DFT results

Compound & Space group & Theory & Absorption of a small sphere in water (400 to 700 nm) [μm²/μm³] & Absorption of a small sphere in water (700 to 1350 nm) [μm²/μm³] \\
\hline
monoclinic Nb2TaSc3C6 & C2/m & r2SCAN & 17 & 6.2 \\
tetragonal GaPt4Ca2Ge3 & P-4m2 & r2SCAN & 29 & 5.3 \\
orthorhombic CoZr2 & Immm & r2SCAN & 12 & 4.3 \\
tetragonal ZnAu4Cu2 & I4/mmm & r2SCAN & 26 & 2.0 \\
rhombohedral Zn17MgCa & R3m & r2SCAN & 7.8 & 2.7 \\
cubic AlPdIrTi & F-43m & r2SCAN & 12 & 8.2 \\
pilsenite (Bi4Te3) & - & r²SCAN+rVV10 & 7.6 & 2.1 \\
monoclinic Ag5AtF4 & C2/m & r2SCAN & 5.8 & 2.0 \\
tetragonal Sn2Pd9Mg & P4/mmm & r2SCAN & 14 & 3.7 \\
monoclinic AuLa4Te2Se & P2/m & r²SCAN+rVV10 & 18 & 13 \\
cubic Zn3Mo3C & Fd-3m & r2SCAN & 11 & 3.4 \\
orthorhombic In3Au2PtScY2 & Amm2 & r2SCAN & 15 & 5.1 \\
tetragonal W2Ti & I4/mmm & r2SCAN & 11 & 4.8 \\
monoclinic ZnRh2Mg8 & C2/m & r2SCAN & 15 & 4.3 \\
tetragonal PdMo4V5 & P4/mmm & r2SCAN & 11 & 3.1 \\
monoclinic SnIn3Pt2Ba2 & Cm & r2SCAN & 21 & 6.9 \\
La4PTe2Se & P2/m & r²SCAN+rVV10 & 11 & 22 \\
orthorhombic Ir3Ni & Imm2 & r2SCAN & 8.5 & 2.8 \\
orthorhombic Sn3Zn2Ba2 & Cmcm & r2SCAN & 16 & 4.3 \\
CaCu2Si & Cmcm & r2SCAN & 22 & 9.8 \\
rhombohedral Al2Ga3Ag6 & R-3m & r2SCAN & 8.6 & 2.6 \\
orthorhombic AgPd2Ca2 & Immm & r2SCAN & 25 & 8.7 \\
cubic Ga3IrSc & Pm-3m & r2SCAN & 13 & 5.8 \\
orthorhombic Ga7Cu2Y3 & Cmmm & r2SCAN & 16 & 4.6 \\